| Compound | Symmetry | Case | Functional | Remark | Theoretical band gap E_g [eV] | lab value |
|---|---|---|---|---|---|---|
| ordered YTa₀.₅Nb₀.₅O₄ | I4̄ | SL with (m, n) = (1, 1) | HSE06 hybrid DFT | - | 5.50 | - |
| ThCr2Si2-type BaRh₂As₂ | I4/mmm | [001] axis strained uniaxially by -1% | DFT (PBEsol) | - | 0.00 | - |
| Au3Sn6BiSb2 | C2/m | +0.75% uniaxial strain along [001] | HSE06 hybrid DFT | - | 0.00 | - |
| NiPSe3 | C2/m | - | r2SCAN+rVV10 | not the ground state | 0.42 | optical gap 1.2 eV |
| Fe₂BiSbO₈ | Immm | [100] axis strained uniaxially by +1.6% | HSE06 hybrid DFT | doubtful: the k-points may have missed a band edge, or a crossing of bands | 2.09 | - |
| HfNiPtGa | F4̄3m | - | r2SCAN meta-GGA | - | 0.00 | - |
| Ba₂CaSi₂O₆ | R3̄m | - | HSE06 hybrid DFT | - | 4.55 | - |
| BaAu₂SiTe₃Se | P1 | [100] axis strained uniaxially by -1.6% | WC | - | 0.74 | - |